{"formula": "K3Fe2Se4", "sg": "Pnma, #62", "xc": "r2SCAN+rVV10", "net magnetization [μ_B/atom]": 0.00}
{"formula": "Ba2SrLaS4", "sg": "P2/m, #10", "xc": "r2SCAN+rVV10", "per-atom electron population of the occupied Ba(5p) states": 6.0, "centre of gravity of the occupied Ba 5p states with respect to the Fermi energy [eV]": -14.29, "per-atom electron population of the occupied La(5d) states": 2.0, "per-atom electron population of the occupied La(4f) states": 0.2, "centre of gravity of the occupied La 4f states with respect to the Fermi energy [eV]": -3.46, "per-atom electron population of the occupied S(3p) states": 5.2}